{"formula": "NiAs-type TiAs", "sg": "P6₃/mmc", "xc": "r²SCAN", "ω_p [eV]": 3.50, "rms band velocity at the Fermi level [×10⁵ m/s]": 3.18, "ρλ [×10⁻¹⁶ Ω m²]": 13.5, "minimum plasma energy ħω_p [eV]": 2.95, "maximum plasma energy ħω_p [eV]": 4.40, "product of bulk resistivity and mean free path (ρ_0λ) along the optimal axis [×10⁻¹⁶ Ω m²]": 9.00}
{"formula": "PaScTl₂Te₄", "sg": "P2/m", "xc": "r²SCAN+rVV10", "ω_p [eV]": 0.92, "rms band velocity at the Fermi level [×10⁵ m/s]": 1.84, "ρλ [×10⁻¹⁶ Ω m²]": 112, "minimum plasma energy ħω_p [eV]": 0.36, "maximum plasma energy ħω_p [eV]": 1.27, "product of bulk resistivity and mean free path (ρ_0λ) along the optimal axis [×10⁻¹⁶ Ω m²]": 63.0}
{"formula": "Cu₃Pd₂Sc", "sg": "C2/c", "xc": "r²SCAN", "ω_p [eV]": 4.10, "rms band velocity at the Fermi level [×10⁵ m/s]": 4.97, "ρλ [×10⁻¹⁶ Ω m²]": 15.3, "minimum plasma energy ħω_p [eV]": 3.43, "maximum plasma energy ħω_p [eV]": 4.57, "product of bulk resistivity and mean free path (ρ_0λ) along the optimal axis [×10⁻¹⁶ Ω m²]": 13.0}
{"formula": "Ga₁₂CuY₂", "sg": "P4/nbm", "xc": "r²SCAN", "ω_p [eV]": 4.02, "rms band velocity at the Fermi level [×10⁵ m/s]": 8.01, "ρλ [×10⁻¹⁶ Ω m²]": 27.4, "minimum plasma energy ħω_p [eV]": 2.87, "maximum plasma energy ħω_p [eV]": 4.49, "product of bulk resistivity and mean free path (ρ_0λ) along the optimal axis [×10⁻¹⁶ Ω m²]": 23.5}
{"formula": "BiTiZr", "sg": "Cmcm", "xc": "r²SCAN", "ω_p [eV]": 2.38, "rms band velocity at the Fermi level [×10⁵ m/s]": 3.12, "ρλ [×10⁻¹⁶ Ω m²]": 30.1, "minimum plasma energy ħω_p [eV]": 1.93, "maximum plasma energy ħω_p [eV]": 2.90, "product of bulk resistivity and mean free path (ρ_0λ) along the optimal axis [×10⁻¹⁶ Ω m²]": 22.2}
{"formula": "MnAgOS", "sg": "P4/nmm", "xc": "r²SCAN", "ω_p [eV]": 3.00, "rms band velocity at the Fermi level [×10⁵ m/s]": 4.53, "ρλ [×10⁻¹⁶ Ω m²]": 27.7, "minimum plasma energy ħω_p [eV]": 0.06, "maximum plasma energy ħω_p [eV]": 3.67, "product of bulk resistivity and mean free path (ρ_0λ) along the optimal axis [×10⁻¹⁶ Ω m²]": 18.5}
{"formula": "Sr3Ca2Al9", "sg": "R-3m", "xc": "r²SCAN", "ω_p [eV]": 3.22, "rms band velocity at the Fermi level [×10⁵ m/s]": 4.99, "ρλ [×10⁻¹⁶ Ω m²]": 26.0, "minimum plasma energy ħω_p [eV]": 1.46, "maximum plasma energy ħω_p [eV]": 3.80, "product of bulk resistivity and mean free path (ρ_0λ) along the optimal axis [×10⁻¹⁶ Ω m²]": 19.3}
{"formula": "Al₅GaFe₆", "sg": "Cmmm", "xc": "r²SCAN", "ω_p [eV]": 1.98, "rms band velocity at the Fermi level [×10⁵ m/s]": 2.98, "ρλ [×10⁻¹⁶ Ω m²]": 41.6, "minimum plasma energy ħω_p [eV]": 1.86, "maximum plasma energy ħω_p [eV]": 2.06, "product of bulk resistivity and mean free path (ρ_0λ) along the optimal axis [×10⁻¹⁶ Ω m²]": 38.0}
{"formula": "Al₄Au₂Sr₃", "sg": "C2/m", "xc": "r²SCAN", "ω_p [eV]": 4.04, "rms band velocity at the Fermi level [×10⁵ m/s]": 5.74, "ρλ [×10⁻¹⁶ Ω m²]": 18.8, "minimum plasma energy ħω_p [eV]": 3.43, "maximum plasma energy ħω_p [eV]": 4.67, "product of bulk resistivity and mean free path (ρ_0λ) along the optimal axis [×10⁻¹⁶ Ω m²]": 14.6}
{"formula": "Au₂CuLa", "sg": "C2/c", "xc": "r²SCAN", "ω_p [eV]": 3.53, "rms band velocity at the Fermi level [×10⁵ m/s]": 4.13, "ρλ [×10⁻¹⁶ Ω m²]": 17.9, "minimum plasma energy ħω_p [eV]": 3.04, "maximum plasma energy ħω_p [eV]": 4.12, "product of bulk resistivity and mean free path (ρ_0λ) along the optimal axis [×10⁻¹⁶ Ω m²]": 13.7}
{"formula": "YLaCa₂Se₄", "sg": "P2/m", "xc": "r²SCAN+rVV10", "ω_p [eV]": 3.97, "rms band velocity at the Fermi level [×10⁵ m/s]": 6.30, "ρλ [×10⁻¹⁶ Ω m²]": 20.5, "minimum plasma energy ħω_p [eV]": 3.33, "maximum plasma energy ħω_p [eV]": 4.32, "product of bulk resistivity and mean free path (ρ_0λ) along the optimal axis [×10⁻¹⁶ Ω m²]": 17.7}
{"formula": "In₂Au₄MgLa", "sg": "R3̄m", "xc": "r²SCAN", "ω_p [eV]": 5.26, "rms band velocity at the Fermi level [×10⁵ m/s]": 8.04, "ρλ [×10⁻¹⁶ Ω m²]": 15.0, "minimum plasma energy ħω_p [eV]": 3.78, "maximum plasma energy ħω_p [eV]": 5.86, "product of bulk resistivity and mean free path (ρ_0λ) along the optimal axis [×10⁻¹⁶ Ω m²]": 12.6}
{"formula": "In₃Ag", "sg": "R3̄m", "xc": "r²SCAN", "ω_p [eV]": 7.85, "rms band velocity at the Fermi level [×10⁵ m/s]": 12.3, "ρλ [×10⁻¹⁶ Ω m²]": 10.3, "minimum plasma energy ħω_p [eV]": 6.13, "maximum plasma energy ħω_p [eV]": 8.58, "product of bulk resistivity and mean free path (ρ_0λ) along the optimal axis [×10⁻¹⁶ Ω m²]": 8.82}
{"formula": "ZnPd₈Sr₃", "sg": "R3m", "xc": "r²SCAN", "ω_p [eV]": 3.14, "rms band velocity at the Fermi level [×10⁵ m/s]": 3.20, "ρλ [×10⁻¹⁶ Ω m²]": 17.9, "minimum plasma energy ħω_p [eV]": 2.88, "maximum plasma energy ħω_p [eV]": 3.26, "product of bulk resistivity and mean free path (ρ_0λ) along the optimal axis [×10⁻¹⁶ Ω m²]": 17.1}
{"formula": "CoNi6Pt5", "sg": "Immm", "xc": "r²SCAN", "ω_p [eV]": 5.45, "rms band velocity at the Fermi level [×10⁵ m/s]": 3.48, "ρλ [×10⁻¹⁶ Ω m²]": 7.60, "minimum plasma energy ħω_p [eV]": 5.25, "maximum plasma energy ħω_p [eV]": 5.60, "product of bulk resistivity and mean free path (ρ_0λ) along the optimal axis [×10⁻¹⁶ Ω m²]": 7.42}
{"formula": "Al₃AuY₂", "sg": "Cm", "xc": "r²SCAN", "ω_p [eV]": 3.28, "rms band velocity at the Fermi level [×10⁵ m/s]": 4.33, "ρλ [×10⁻¹⁶ Ω m²]": 21.7, "minimum plasma energy ħω_p [eV]": 2.90, "maximum plasma energy ħω_p [eV]": 3.66, "product of bulk resistivity and mean free path (ρ_0λ) along the optimal axis [×10⁻¹⁶ Ω m²]": 17.0}